DFT results

We ran r2SCAN on the (001) surface of LiLa2HO3 (Immm) (ending in O over La) and found that its calculated band gap energy at the crystal face is 2.36 eV.

When a (011̄2)-oriented surface of Ba₃SrTa₂O₉ (P3̄m1) (terminated by a half layer of O over Ta) is calculated with r2SCAN, the calculated band gap energy at the crystal face is 3.99 eV.

We ran r2SCAN on the (110) surface of ZnSe2O5 (C2/c) (ending in Se over O) and found that its calculated band gap energy at the crystal face is 3.48 eV.

We ran r2SCAN on the (100) surface of HgZn2S3 (Fdd2) (ending in S over HgZn2S) and found that its calculated band gap energy at the crystal face is 1.46 eV.

When a (100)-oriented surface of SrSe₂O₅ (strontium diselenite) (P1̄) (terminated by O over O and 2 Se) is calculated with r2SCAN, the calculated band gap energy at the crystal face is 3.58 eV.

When a (110)-oriented surface of BaAl₄S₇ (Pmn2₁) (terminated by S over Ba) is calculated with r2SCAN, the calculated band gap energy at the crystal face is 2.71 eV.

We ran r2SCAN on a (001)-oriented surface of LiDyP₄O₁₂ (lithium dysprosium tetraphosphate) (C2/c) (terminated by O over 2 O) (remark: 4f levels left out) and found that its calculated band gap energy at the crystal face is 6.32 eV.

We ran r2SCAN on the (203) surface of K6Pb2O5 (P-1) (ending in PbO over K12Pb2O8) and found that its calculated band gap energy at the crystal face is 0.31 eV.

When a (011̄2)-oriented surface of Ba₃Mn₂O₈ (barium manganate(V)) (R3̄m) (terminated by O over Ba) is calculated with r2SCAN+U, the calculated band gap energy at the crystal face is 1.58 eV.

We ran r2SCAN on a (010)-oriented surface of ordered Mg₀.₅Zn₀.₅S (Pmc2₁) (terminated by ZnS over MgS) and found that its calculated band gap energy at the crystal face is 3.12 eV.

When a (112̄0)-oriented surface of Ga₃VO₇ (R3m) (terminated by GaO over O) is calculated with r2SCAN, the calculated band gap energy at the crystal face is 2.86 eV.